DFT results

Ti4Pt3 (R-3), Mn on the Ti site (Mn_{Ti}) (site 2 of 3), 1 in every 16 substituted by HSE03 → spin polarisation near the Fermi level -0.69 %, net spin moment of the cell 1.578 μB, largest spin moment on one atom 4.206 μB
Pd4Cu3Ga2, thin (10-10)-oriented layer, about 7 Å thick, orientation given in the ordered crystal's axes, with manganese in place of the outermost copper by GGA-PBEsol (remark: doubtful) → spin polarisation near the Fermi level -7.31 %
RhCo2Pt (I-4m2), (100) facet, 5.5 Å thin film by HSE (remark: doubtful) → spin polarisation near the Fermi level -26.46 %
rock-salt InSe (Fm-3m), V substituting for In, 12.5% V by BEEF-vdW → spin polarisation near the Fermi level 2.13 %, largest spin moment on one atom 2.256 μB